Calculated properties

compound & space group & system & theory & remark & result \\
\hline
ScZr2TiBi2 & I4mm & - & DFT (r2SCAN) & - & states at the Fermi level 0.82 per eV per atom \\
Au5Y & P6/mmm & - & hybrid DFT (HSE06) & - & lowest optical phonon at the zone centre (negative if imaginary) -37.95 cm⁻¹ \\
ZnIr4Y5 & P4/mmm & - & DFT (r2SCAN) & - & electrons per atom (filled shells, Y 4d) 2.2; band centre from the Fermi level (filled shells, Y 4d) -2.72 eV; electrons per atom (filled shells, Ir 5d) 8.1; band centre from the Fermi level (filled shells, Ir 5d) -2.62 eV; electrons per atom (filled shells, Zn 3d) 9.9; band centre from the Fermi level (filled shells, Zn 3d) -7.42 eV \\
W3Ge(321) surface & Pm-3n & - & DFT (r2SCAN) & - & surface energy 2.53 J/m² \\
Sn2Ga2In5 & C2/m & - & DFT (r2SCAN) & metallic, and in good metals electrons carry most of the heat & bulk over shear modulus 4.52; longitudinal sound speed 2.70 km/s; transverse sound speed 1.12 km/s; mean sound speed 1.26 km/s; Debye temperature 127 K; minimum lattice thermal conductivity 0.31 W/(m K) \\
In2Ca3As4 & Pnnm & - & r²SCAN+rVV10 & - & mean Bader basin volume (Ca) 14.4 Å³; mean Bader basin volume (In) 22.1 Å³; mean Bader basin volume (As) 35.5 Å³ \\
double perovskite IrLa2LiO6 & - & - & DFT (r2SCAN) & - & formation energy -2.58 eV per atom \\
Sn3Au4Ba2Sb & P-4m2 & - & DFT (r2SCAN) & - & plasma frequency 4.25 eV; rms Fermi velocity 6.77 ×10⁵ m/s; resistivity times mean free path 19.5 ×10⁻¹⁶ Ω m²; lowest plasma frequency 2.54 eV; highest plasma frequency 4.89 eV; resistivity times mean free path along best axis 14.9 ×10⁻¹⁶ Ω m² \\
alpha-Ta2C & P-3m1 & Sn substituting for Ta, 1 in 18 & SCAN+rVV10 & doubtful: it includes the strain energy of another functional's geometry & substitution energy 3.43 eV \\
La8P3Se4S & R-3m & - & r²SCAN+rVV10 & - & colour CIELAB (L*) 46; colour CIELAB (a*) -10; colour CIELAB (b*) -17; colour CIELAB (C*) 20 \\
SrV3O7 & Pmmn & - & r²SCAN+U & - & formation energy -2.72 eV per atom \\
NpRaO3 & Imma & - & DFT (r2SCAN) & - & formation energy -3.37 eV per atom \\
NpHgTlBr6 & P312 & - & hybrid DFT (HSE06) & - & computed band gap 1.82 eV \\
Pt4Rh3Mn2 & C2/m & - & DFT (r2SCAN) & - & elastic constant (C11) 360 GPa; elastic constant (C12) 177 GPa; elastic constant (C13) 138 GPa; elastic constant (C22) 318 GPa; elastic constant (C23) 183 GPa; elastic constant (C33) 343 GPa \\
V8NbTa3 & P3m1 & - & DFT (r2SCAN) & - & colour CIELAB (L*) 84; colour CIELAB (a*) -2; colour CIELAB (b*) 1; colour CIELAB (C*) 3 \\
MgCo2Ga2 & P4/m & - & DFT (r2SCAN) & - & quadrupole coupling size (Ga) 14.1 MHz; highest NQR line (Ga) 7.27 MHz \\